First-principles data

tetragonal Be$_{2}$Ni$_{2}$Si (P$\bar{4}$c2)
functional: DFT-r2SCAN
net magnetic moment: 0.00 μB/atom

L12 Fe$_{3}$Ga, -0.75% [111] uniaxial strain
functional: DFT-HSE06
net magnetic moment: 1.96 μB/atom

tetragonal Al$_{2}$Mn (P4/mmm)
functional: DFT-PBEsol
net magnetic moment: 0.40 μB/atom

CoRuAs (P-62m)
functional: DFT-r2SCAN
net magnetic moment: 0.58 μB/atom